Computed values

When La12MgIn3 [P4/mmm] is calculated with r2SCAN, the magnetic moment per formula unit is 0.45 μB.